Formula	Space group	Case	Method	Remark	Result
Ta₃GeN	Cmcm	-	r2SCAN	metallic, and in good metals electrons carry most of the heat	Pugh's ductility index (B/G) 2.37; longitudinal acoustic velocity 5.15 km/s; vt 2.68 km/s; Debye velocity 3.00 km/s; Debye temperature (ΘD) 368 K; glass limit of κ_lat 0.99 W/(m·K)
Li₂NiCoF₆	R3	-	r²SCAN+U	-	effective valence band density of states (300 K) 1.6e+21 per cm³; energy separation to the next valence band of the same spin 0.00 eV; energy distance to the opposite-spin VBM 0.75 eV
NbCo₂Cu	P4/mmm	-	r2SCAN	-	calculated band gap 0.00 eV
Ca₃In₃SnBi₂	P6̄2m	-	r²SCAN+rVV10	-	imaginary part of the interband dielectric function at 0.5 eV 57; imaginary part of the interband dielectric function at 0.75 eV 47; imaginary part of the interband dielectric function at 1 eV 30; imaginary part of the interband dielectric function at 1.25 eV 27; imaginary part of the interband dielectric function at 1.5 eV 19; imaginary part of the interband dielectric function at 2 eV 16
SrZrGe₂O₇	C2	-	r2SCAN	-	ferroelectric switching barrier (upper bound) 446 meV atom⁻¹; upper bound on the ideal switching field 135 MV/cm; E_nonpolar − E_polar 446 meV atom⁻¹
RhTe5	Cmmm	-	r²SCAN+rVV10	-	reflectance at 450 nm 66 %; reflectance at 550 nm 70 %; reflectance at 633 nm 70 %; reflectance at 650 nm 70 %
Ce(NH₃)₆(BH₄)₃	P2₁2₁2	-	r²SCAN+rVV10	-	V/N 7.9 Å³/atom
V6NiGa	Pm-3	-	SevenNet-0 (machine-learned potential)	-	compression modulus 164 GPa
Al7P3Bi2Sb2	R3m	-	r2SCAN	-	mass density 4.292 g/cm³; average distance from each atom to its closest neighbor 2.504 Å; a 4.185 Å; c lattice constant 72.19 Å; ⟨dNN⟩ (Al site, 4-fold coordination) 2.572 Å
BaAu2P	I-4m2	-	r²SCAN+rVV10	-	compression modulus 76 GPa
Sn2GePb5	R3m	-	LDA	-	mean density of states in a window of roughly ±0.2 eV centred on EF 0.259 states/eV per atom
YOF	P21/c	S on F's site, in the growth that favours it most	r²SCAN with HSE06 band edges	further charges may be stable	defect formation energy ΔHD,q (q = +3, EF = EV) -2.51 eV; defect formation energy ΔHD,q (q = 0, EF = EV) 2.37 eV; defect formation energy ΔHD,q (q = -1, EF = EV) 4.23 eV